First-principles data

[r²SCAN and r²SCAN+rVV10] BaCaMgAs2 (space group Cmc21): static relative permittivity = 16.6
[DFT (PBEsol)] B2PAs (space group I-42d, tetragonal), -3% uniaxial strain parallel to [110] (remark: doubtful): static relative permittivity = 9.9
[DFT (PBEsol)] AlLiMg2Se4 (space group I-42m, tetragonal): static relative permittivity = 7.3
[DFT (r2SCAN)] Pr3O4Br (space group Cmcm, orthorhombic): static relative permittivity = 13.8
[DFT (PBEsol)] InBa2O3F (space group P4/nmm, tetragonal), -2% (001) biaxial strain: static relative permittivity = 21.2
[DFT (r2SCAN)] ordered KSn0.5Ge0.5Br3 (space group R3, rhombohedral) (remark: doubtful: this method may have relaxed the cell to another structure than the given one): static relative permittivity = 7.6
[r²SCAN and HSE06] Tm2CuS2O14Te2 (space group P-1, triclinic): static relative permittivity = 9.5
[DFT (PBEsol)] AgLaSr2F8 (space group I4/mmm, tetragonal), in the Ca2LaAgF8 lattice: static relative permittivity = 7.0
[DFT (r2SCAN)] NZP-type KZr2As3O12: static relative permittivity = 10.3
[DFT (r2SCAN)] CsZnBP2O8 (space group P-1): static relative permittivity = 6.2
[DFT (r2SCAN)] TlC3H2Se (space group P-1): static relative permittivity = 15.5
[r²SCAN and r²SCAN+rVV10] Tl2CS3 (space group C2/c): static relative permittivity = 19.5
[DFT (PBEsol)] HgNa2Cs2As2 (space group R-3m, rhombohedral) (remark: doubtful): static relative permittivity = 9.8
[DFT (PBEsol)] zirconium molybdate (ZrMo2O8) (space group Pmn21, orthorhombic), +2% uniaxial strain parallel to [001]: static relative permittivity = 12.7
[r²SCAN and r²SCAN+rVV10] Ba2SiS4 (space group Pnma): static relative permittivity = 14.7
[DFT (r2SCAN)] PtCaBaO3 (space group C2/m, monoclinic): static relative permittivity = 16.8